Calculated properties

r2SCAN+rVV10 shifted to the HSE06 gap predicts that CaAgSb (F-43m) has a direct optical absorption coefficient α at λ = 589 nm of 27 per μm and a theoretical maximum power conversion efficiency of a 0.5 μm thick solar cell from direct absorption of 13.2 %. r2SCAN+rVV10 shifted to the HSE06 gap gives Rb<sub>4</sub>PaU<sub>3</sub>S<sub>12</sub> (Im-3m) a direct optical absorption coefficient α at λ = 589 nm of 27 per μm and a theoretical maximum power conversion efficiency of a 0.5 μm thick solar cell from direct absorption of 30.0 %. r2SCAN shifted to the HSE06 gap predicts that BiCoSe (P2<sub>1</sub>3) has a direct optical absorption coefficient α at λ = 589 nm of 60 per μm and a theoretical maximum power conversion efficiency of a 0.5 μm thick solar cell from direct absorption of 25.4 %.